First-principles data

- Cs2CrCl4F2 (C2/m): r²SCAN+U+rVV10 theoretical band gap 0.59 eV
- YScCS (R3m): HSE06 theoretical band gap 0.39 eV
- MgCdSTe (P3m1): r²SCAN50 theoretical band gap 3.87 eV
- TiO2(B): HSE06 theoretical band gap 4.35 eV [observed: band gap = 3.0 eV (TiO2 (B), n-type)]
- Fr2SeI4 (I4/mmm): r²SCAN+rVV10 theoretical band gap 1.70 eV
- Na3Pu2HfSe6 (C2/m): HSE06 theoretical band gap 0.00 eV
- HfZr2Ta2O11 (C2): HSE06 theoretical band gap 4.36 eV
- alpha-TeO2, (001) plane strained biaxially by +3%: DD-RSH-CAM theoretical band gap 4.46 eV [observed: unstrained TeO2 (α, P41212): optical gap = 3.75 eV]
- Ta2VO6 (Pbcn): r2SCAN theoretical band gap 0.87 eV
- CsAgTeCl6(11-20) (P312), 10.4 Å thick film: HISS theoretical band gap 3.33 eV
- Sr5Ge2Te2 (Cmce): HSE06 theoretical band gap 1.35 eV
- VCrPt2 (P4/mmm), superlattice with a 1 + 1 repeat: TM theoretical band gap 0.00 eV
- Ge-I, r2SCAN-optimized structure: evGW0 theoretical band gap 0.84 eV
- Na4BeF6 (Cc): HSE06 theoretical band gap 8.10 eV
- tetragonal AgGaS2, under uniaxial strain of +2% in the [100] direction: WC theoretical band gap 0.97 eV [observed: unstrained AgGaS2 (chalcopyrite, I-42d): band gap = 2.75 eV]
- Ba4PuRu3O12 (R-3m): r²SCAN+U theoretical band gap 0.00 eV
- NbSn4S8Se2 (P3m1), +3% shear deformation between [11-20] and [0001]: BEEF-vdW theoretical band gap 0.00 eV
- PbZn3STe3 (R3m), lattice parameters set to HgZn3STe3 values: optB88-vdW theoretical band gap 0.61 eV
- EuGeF6 (Fm-3m): HSE06 theoretical band gap 2.44 eV
- Li7TaO6 (P1): HSE06 theoretical band gap 6.19 eV
- YScPd (Pnma): r2SCAN theoretical band gap 0.00 eV
- NbTiC (P4/nmm): HSE06 theoretical band gap 0.00 eV
- Cd4MgHgBe2Te8 (Imm2), +3.6% shear deformation between [001] and [010]: r2SCAN theoretical band gap 1.24 eV
- NbWMoS6 (Cm): r²SCAN+D3(BJ) theoretical band gap 0.00 eV
- Rb2SbBr5 (Pnma): HSE06 theoretical band gap 2.88 eV
- Ag9Au (Pmmm): HSE06 theoretical band gap 0.00 eV
- HfCl2 (P63/mmc): HSE06 theoretical band gap 1.38 eV
- Cd2PbSiP4 (I-42m): r2SCAN theoretical band gap 0.00 eV
- cubic SrZrO3 (Pm-3m): PBE0 theoretical band gap 5.64 eV
- Ti2Al (P-62m): HSEsol theoretical band gap 0.00 eV
- Mg2Rh(010) (Cmcm), 13.6 Å thick film: vdW-DF3-opt1 theoretical band gap 0.00 eV
- C20H8S2 (P21/c), at 2 GPa: r²SCAN+D3(BJ) theoretical band gap 1.91 eV